Simulation summary

Ti3GaC [Cmcm], dilute Bi impurity; r2SCAN meta-GGA; Bi solution enthalpy: -0.64 eV; Bi dissolution enthalpy under solute-saturated conditions: 0.04 eV; misfit volume of Bi: 8.2 Å^3